Simulation summary

HSE06, on the structure from r2SCAN gives Zr15VO32 in #1 a high-frequency relative permittivity of 4.60.
r²SCAN gives Na2PdO3 in #12 a high-frequency relative permittivity of 5.57, an ε_ion of 4.81, a n of 2.36, a birefringence magnitude of 0.629, a R (below E_g) of 0.164 and an electronic polarizability of 9.52 Å³ per formula unit.
HSEsol gives Mg2HgTe3 in #44 a high-frequency relative permittivity of 6.44, a wavenumber of the lowest optical phonon at the Γ point of 33 cm-1 and a maximum phonon frequency ω_max at Γ (with NAC) of 280 cm-1.
r2SCAN and HSE06 predicts that Cs2AgF4 in Cmce has a high-frequency relative permittivity of 2.66, an ε_ion of 4.38, a n of 1.63, a birefringence magnitude of 0.025, a R (below E_g) of 0.057 and an electronic polarizability of 12.6 Å³ per formula unit.
B3LYP predicts that In3AlP4 in #215 has a high-frequency relative permittivity of 8.80, a wavenumber of the lowest optical phonon at the Γ point of 76 cm-1 and a maximum phonon frequency ω_max at Γ (with NAC) of 405 cm-1.
r2SCAN+U and HSE06 gives Y2CoPdO6 in #14 a high-frequency relative permittivity of 6.27, an ε_ion of 10.0, a n of 2.50, a birefringence magnitude of 0.079, a R (below E_g) of 0.184 and an electronic polarizability of 17.4 Å³ per formula unit.
Experiment gives Zr0.8Y0.2O1.9 (alloy, Fm-3m) a refractive index of 1.93 (film, visible range, approximate, packing density about 0.90, transmittance and reflectance fit). r²SCAN predicts that Y2Zr8O19 in P-4m2 (remark: has imaginary modes) has a high-frequency relative permittivity of 4.94, a n of 2.22, a birefringence magnitude of 0.081, a R (below E_g) of 0.144, an electronic polarizability of 46.3 Å³ per formula unit and a wavenumber of the highest-lying longitudinal polar phonon of 704 cm-1.
r2SCAN and HSE06 predicts that GdBiO4 in #14 has a high-frequency relative permittivity of 4.96, an ε_ion of 13.3, a n of 2.23, a birefringence magnitude of 0.104, a R (below E_g) of 0.145 and an electronic polarizability of 11.2 Å³ per formula unit.
r²SCAN gives Bi2InTaO7 in #74 (remark: has imaginary modes) a high-frequency relative permittivity of 6.00, a n of 2.45, a birefringence magnitude of 0.065, a R (below E_g) of 0.177, an electronic polarizability of 22.6 Å³ per formula unit and a wavenumber of the highest-lying longitudinal polar phonon of 730 cm-1.
r²SCAN predicts that Be2Sn2As3P in #5 has a high-frequency relative permittivity of 11.0, an ε_ion of 1.86, a n of 3.32, a birefringence magnitude of 0.124, a R (below E_g) of 0.289 and an electronic polarizability of 31.8 Å³ per formula unit.
r2SCAN+U and HSE06 gives Sm2MnTiO6 in #14 a high-frequency relative permittivity of 4.71, an ε_ion of 22.4, a n of 2.17, a birefringence magnitude of 0.051, a R (below E_g) of 0.136 and an electronic polarizability of 16.1 Å³ per formula unit.
HSE06 gives Ag3TaS4 in P-43m a high-frequency relative permittivity of 4.28, a n of 2.07, a birefringence magnitude of 0.000, a R (below E_g) of 0.121 and an electronic polarizability of 27.1 Å³ per formula unit.
B3LYP gives GdFeO3 in Pnma a high-frequency relative permittivity of 5.42.
HSE06 gives Ba4CaCu2O6(CO3) in #38 a high-frequency relative permittivity of 3.72, a n of 1.93, a birefringence magnitude of 0.111, a R (below E_g) of 0.101 and an electronic polarizability of 30.9 Å³ per formula unit.
HSE06, on the structure from r2SCAN gives orthorhombic GdScO3 a high-frequency relative permittivity of 4.20.
r²SCAN predicts that Sr2InF7 in P21/c has a high-frequency relative permittivity of 2.33, an ε_ion of 5.70, a n of 1.53, a birefringence magnitude of 0.009, a R (below E_g) of 0.043 and an electronic polarizability of 10.2 Å³ per formula unit.
HSE06 gives C16H8Cl2N6NiO4 in #2 a high-frequency relative permittivity of 3.38, a n of 1.84, a birefringence magnitude of 0.488, a R (below E_g) of 0.087 and an electronic polarizability of 39.3 Å³ per formula unit.
HSE06 gives MnInBr3 in #62 a high-frequency relative permittivity of 4.79, a n of 2.19, a birefringence magnitude of 0.040, a R (below E_g) of 0.139 and an electronic polarizability of 18.8 Å³ per formula unit.
r2SCAN and HSE06 gives CuSnF6 in #2 a high-frequency relative permittivity of 2.24, an ε_ion of 3.11, a n of 1.50, a birefringence magnitude of 0.032, a R (below E_g) of 0.039 and an electronic polarizability of 7.32 Å³ per formula unit.
r²SCAN gives SrMg2(AsO4)2 in #2 a high-frequency relative permittivity of 2.89, an ε_ion of 5.23, a n of 1.70, a birefringence magnitude of 0.030, a R (below E_g) of 0.067 and an electronic polarizability of 15.4 Å³ per formula unit.
r²SCAN predicts that Ca9O2F14 in P-3 has a high-frequency relative permittivity of 2.28, an ε_ion of 5.18, a n of 1.51, a birefringence magnitude of 0.009, a R (below E_g) of 0.041 and an electronic polarizability of 25.9 Å³ per formula unit.
HSE06 predicts that BaAs2F8 in C2/m has a high-frequency relative permittivity of 2.46, a n of 1.57, a birefringence magnitude of 0.082, a R (below E_g) of 0.049 and an electronic polarizability of 12.5 Å³ per formula unit.
HSE06 gives fingerite (Cu11V6O26) a high-frequency relative permittivity of 4.66, a n of 2.16, a birefringence magnitude of 0.116, a R (below E_g) of 0.135 and an electronic polarizability of 64.2 Å³ per formula unit.
r2SCAN+U and HSE06 predicts that MgZnCoF6 in #163 has a high-frequency relative permittivity of 2.22, an ε_ion of 3.99, a n of 1.49, a birefringence magnitude of 0.045, a R (below E_g) of 0.039 and an electronic polarizability of 6.90 Å³ per formula unit.
HSE06 predicts that BaNdZn3GaO7 in P63mc has a high-frequency relative permittivity of 3.55, a n of 1.88, a birefringence magnitude of 0.008, a R (below E_g) of 0.094 and an electronic polarizability of 20.6 Å³ per formula unit.
HSE06 gives PdO2 in P-3m1 a high-frequency relative permittivity of 8.86, a n of 2.98, a birefringence magnitude of 1.426, a R (below E_g) of 0.247 and an electronic polarizability of 5.76 Å³ per formula unit.
r²SCAN gives SrAl2O(BO3)2 in #167 a high-frequency relative permittivity of 2.36, a n of 1.54, a birefringence magnitude of 0.070, a R (below E_g) of 0.045, an electronic polarizability of 12.5 Å³ per formula unit and a wavenumber of the highest-lying longitudinal polar phonon of 1406 cm-1.
r²SCAN gives AgCd2GaS4 in #121 a high-frequency relative permittivity of 5.80, an ε_ion of 3.34, a n of 2.41, a birefringence magnitude of 0.034, a R (below E_g) of 0.171 and an electronic polarizability of 27.5 Å³ per formula unit.
HSE06 gives Ba2PtSnO6 in R-3m a high-frequency relative permittivity of 4.67, a n of 2.16, a birefringence magnitude of 0.152, a R (below E_g) of 0.135 and an electronic polarizability of 19.2 Å³ per formula unit.
HSE06 gives SiNF in #31 a high-frequency relative permittivity of 2.80, a n of 1.67, a birefringence magnitude of 0.191, a R (below E_g) of 0.063 and an electronic polarizability of 3.01 Å³ per formula unit.
HSE06 gives SrCaAs2O7 in #2 a high-frequency relative permittivity of 2.89, a n of 1.70, a birefringence magnitude of 0.034, a R (below E_g) of 0.067 and an electronic polarizability of 14.2 Å³ per formula unit.
r2SCAN and HSE06 gives Cu2ZnO3 in #59 a high-frequency relative permittivity of 5.04, an ε_ion of 7.49, a n of 2.24, a birefringence magnitude of 0.375, a R (below E_g) of 0.147 and an electronic polarizability of 8.41 Å³ per formula unit.